Calculated properties

* K1 Sm1 Te2 [R-3m]: r2SCAN+rVV10 (remark: 4f levels left out) hydrostatic pressure coefficient of the energy gap -80.2 meV/GPa, theoretical band gap volume deformation potential 2.48 eV, theoretical logarithmic volume derivative of the minimum direct bandgap 2.04 eV, modulus of hydrostatic compression 31.0 GPa
* Cu1 O8 S2 Zn1 [P2₁/c]: DFT (r2SCAN) hydrostatic pressure coefficient of the energy gap -6.8 meV/GPa, theoretical band gap volume deformation potential 0.43 eV, theoretical logarithmic volume derivative of the minimum direct bandgap 0.19 eV, log-log slope of magnetic moment versus volume -0.03, modulus of hydrostatic compression 63.9 GPa